Calculated properties

Formula & Space group & System & Functional & Result & observed \\
\hline
ScLi$_2$PS & P$\bar{3}$m1, no. 164 & - & r2SCAN & theoretical least direct gap 1.77 eV & - \\
CsSnPO4 & P-1 & - & r2SCAN & volume 21.0 Å³ per atom & - \\
platinum & - & - & PBE & density of states within about 0.2 eV of the Fermi level 1.909 states/eV per atom; mean Fermi velocity 3.996 10⁵ m/s; Drude plasma energy (mean over directions) 8.433 eV; resistivity times mean free path, ρλ (mean over directions) 3.595 10⁻¹⁶ Ω m² & plasma energy 5.1 eV \\
zinc tin phosphide & I$\bar{4}$2d, no. 122 & on the lattice of ZnSnAs2 & mBJ & theoretical smallest direct gap 1.145 eV & unstrained ZnSnP2 (I-42d): band gap 1.45 eV (298 K) \\
costibite CoSbS & Pmn21 & - & PBE & magnetic moment 0.00 μB per atom & - \\
ScGa2AlN4 & Cmmm & - & PBEsol & electron effective mass 0.21 electron masses & - \\
copper(II) hexafluorotitanate & P4/mmm, no. 123 & - & r2SCAN & density 3.08 g/cm³; cohesive energy 4.58 eV/atom; states at Fermi level 0.282 per eV per atom & - \\
SnLi$_2$TeO$_6$ & Pnn2, no. 34 & - & r2SCAN & electron effective mass 0.46 electron masses & - \\
Li3MgIr2Sb2 & I-42d & - & PBE & formation energy -0.43 eV per atom & - \\
AlScN$_2$ & R$\bar{3}$m, no. 166 & - & PBEsol & lowest optical phonon at the zone centre (negative if imaginary) 217.3 cm⁻¹; mean lattice thermal conductivity at 300 K 25.13 W/(m K); lattice thermal conductivity across the c axis at 300 K 25.20 W/(m K); lattice thermal conductivity along the c axis at 300 K 25.00 W/(m K); mean lattice thermal conductivity at 300 K with a single isotope of each element 25.14 W/(m K) & - \\
hafnium disulfide & P6$_3$mc, no. 186 & temperature: 600, doping: 21 & scattering in proportion to the density of states in r²SCAN with spin-orbit coupling & Seebeck coefficient with 10²¹ electrons per cm³ at 600 K, with scattering in proportion to the density of states -133 μV/K; Seebeck coefficient with 10²¹ holes per cm³ at 600 K, with scattering in proportion to the density of states 71 μV/K & - \\
lithium hydroxide & P4/nmm, no. 129 & sheet, 3 layers & MACE-MPA-0+D3(BJ) (machine-learned potential) & cleavage energy 0.32 J/m² & - \\